Computed values

Q: What does DFT-HSE06 give for Br3Cs2FH2 (No. 42)?
A: The lowest optical phonon at the zone centre (negative if imaginary) is -30.38 cm⁻¹.

Task: estimate the PET-OMat-S (machine-learned potential) result for Be4CdTe5 (No. 119) (+1.6% uniaxial strain parallel to [001]).
Answer: lowest optical phonon at the zone centre (negative if imaginary) 42.13 cm⁻¹